Computed values

Task: estimate the r2SCAN result for tetragonal W-Ru compound WRu3 in I4/mmm, no. 139.
Answer: interband ε2 (3 eV) 28 and interband ε2 (5 eV) 10

Q: What does r2SCAN with spin–orbit coupling give for hole transport in hexagonal MgKP3O9 in P-6c2, no. 188?
A: The highest power factor over relaxation time (300 K) is 12 ×10¹⁰ W/(m K² s), the highest power factor over relaxation time (600 K) is 19 ×10¹⁰ W/(m K² s) and the highest power factor over relaxation time (900 K) is 22 ×10¹⁰ W/(m K² s).